DFT results

pseudobrookite-type TiGa₂O₅ by r2SCAN -> unit-cell volume (32 atoms) 355.8 Å³
Ir₂TbSi₂ (space group P4/nmm, no. 129) by PBEsol -> unit-cell volume (10 atoms) 163.3 Å³
rock-salt TaC by r2SCAN-L -> unit-cell volume (Z = 4) 89.68 Å³, volume per atom 11.21 Å³
TiZrO₄ (space group I4₁/amd, no. 141) by PET-OMat-S (machine-learned potential) -> unit-cell volume (24 atoms) 301.9 Å³, volume per atom 12.58 Å³
AuSrBaSb (space group F-43m, no. 216) by PET-MAD-S 1.6 (machine-learned potential) -> unit cell volume (16 atoms) 525.5 Å³, volume per atom 32.84 Å³
Fe2AuF3 (space group Fmm2) by r2SCAN+U -> volume of the conventional unit cell (Z = 4) 405.1 Å³, volume per atom 16.88 Å³
Al₃Cu₃Ru (space group R3m, no. 160) by HISS -> unit-cell volume (hexagonal axes, 21 atoms) 285.8 Å³
CdAl4Sb4Se (space group R3m) by PBEsol -> volume of the unit cell (hexagonal axes) 873.1 Å³, number of formula units Z 3
Zn₃Pt₂La (space group P6/mmm, no. 191) by MS-PBEl -> cell volume V 107.7 Å³, number of atoms in the cell 6
CdSn3Se7 (space group R-3) by r2SCAN+rVV10 -> volume of the conventional unit cell (hexagonal axes) 1752 Å³, number of atoms in the cell 66
AlCu₂Rh (space group F-43m, no. 216) by HSE06 -> conventional cell volume (Z = 4) 203.6 Å³
Bi₂TeF₄ (space group R3m, no. 160) by rev-vdW-DF2 -> volume of the unit cell (hexagonal axes, Z = 3) 391.4 Å³, volume per atom 18.64 Å³